Computed values

Crystal & Symmetry & Functional & Elastic stiffness constant C$_{12}$ [GPa] & Elastic stiffness constant C$_{13}$ [GPa] & Elastic stiffness constant C$_{33}$ [GPa] & Elastic stiffness constant C$_{44}$ [GPa] & Maximum local spin moment [Bohr magnetons] & VRH Poisson's ratio \\
\hline
CdNi$_2$Pd & P4/mmm, no. 123 & r2SCAN & 143.1 & 133.8 & 183.6 & 81.35 & 0.640 & 0.342 \\